At the r2SCAN level, Ca2Ni3Sn2 (Pmma) shows an energy above hull of 30 meV/atom, a cohesive energy of 3.92 eV/atom, a states at Fermi level of 0.56 per eV per atom, an unenhanced Sommerfeld coefficient of 9.24 mJ/(mol K²), a density of 5.71 g/cm³ and a formation energy with spin-orbit coupling of -0.401 eV/atom.

At the harmonic phonons in HSE06 (as a correction to r²SCAN's) level, spinel CdGa2O4 (Fd-3m, cubic) shows a vibrational entropy at 298 K by HSE06 of 135.8 J/(mol K), a harmonic heat capacity at 298 K by HSE06 of 135.1 J/(mol K), a ratio of the lowest phonon gap's upper edge to its lower (1 if there is no gap) by HSE06 of 1.02, a highest phonon at Γ without the LO shift by HSE06 of 726 cm⁻¹, a most imaginary phonon (negative, or 0 if there is none) by HSE06 of 0 cm⁻¹ and a lowest optical phonon at Γ (negative if imaginary) by HSE06 of 135 cm⁻¹. In experiments on CdGa2O4 (Fd-3m), the heat capacity is 138.5 J/(mol K) (298 K).

At the r2SCAN level, In5Ir2Y (Immm, orthorhombic) shows an energy above hull of 97 meV/atom, a cohesive energy of 4.17 eV/atom, a states at Fermi level of 0.36 per eV per atom, an unenhanced Sommerfeld coefficient of 6.72 mJ/(mol K²), a density of 10.01 g/cm³ and a formation energy with spin-orbit coupling of -0.368 eV/atom.

According to PBEsol+DMFT, AlCoLiNb (P42/mmc, tetragonal) has an electronic heat capacity coefficient γ of 10.660 mJ/(mol K²).

According to r²SCAN, harmonic, Cu6Zn2Al (Immm) has a ratio of the lowest phonon gap's upper edge to its lower (1 if there is no gap) by r2SCAN of 1.22, a zero-point energy by r2SCAN of 31.4 meV per atom and a vibrational entropy at 298 K by r2SCAN of 294.3 J/(mol K).

At the r2SCAN level, Cr5Rh6Si (Immm, orthorhombic) shows an energy above hull of 0.0 meV/atom, a cohesive energy of 4.88 eV/atom, a states at Fermi level of 0.65 per eV per atom, an unenhanced Sommerfeld coefficient of 18.5 mJ/(mol K²) and a density of 9.34 g/cm³.

At the r2SCAN level, AlBa3Pd3 (Cmcm, orthorhombic) shows an energy above hull of 52 meV/atom, a cohesive energy of 3.72 eV/atom, a states at Fermi level of 0.61 per eV per atom, an unenhanced Sommerfeld coefficient of 10.08 mJ/(mol K²) and a density of 6.35 g/cm³.

At the PBEsol+DMFT level, S3V2 (R-3c, rhombohedral) shows an electronic heat capacity coefficient γ of 8.300 mJ/(mol K²).